First-principles data

xenotime-type ScAsO₄, point defect Mg_Sc, under the most favorable growth conditions for the defect by r²SCAN with HSE06 band edges → formation energy at the VBM for charge state 0 2.43 eV, formation energy at the VBM for charge state -1 3.53 eV
Cu₂CdSiSeS₃ (space group Cm, #8), point defect F_S, 4b position, fractional coordinates 0.36, 0.28, 0.23, optimal growth conditions for forming the defect by r²SCAN with HSE06 band edges (remark: further charges may be stable) → formation energy at the VBM for charge state +1 0.38 eV, formation energy at the VBM for charge state 0 2.22 eV, formation energy at the VBM for charge state -1 4.05 eV, formation energy at the VBM for charge state -2 6.41 eV, formation energy at the VBM for charge state -3 9.19 eV
YAB (YAl3(BO3)4) (space group R32), Al on Y's site, in the growth that favours it most by r²SCAN with HSE06 band edges → formation energy at the VBM for charge state 0 1.99 eV, formation energy at the VBM for charge state -1 8.11 eV, formation energy at the VBM for charge state -2 14.86 eV
sulvanite Cu₃NbTe₄ (space group P-43m, #215), point defect v_Nb, under the most favorable growth conditions for the defect by r²SCAN+rVV10 with HSE06 band edges → formation energy at the VBM for charge state -2 3.60 eV, formation energy at the VBM for charge state -3 5.40 eV, formation energy at the VBM for charge state -4 7.43 eV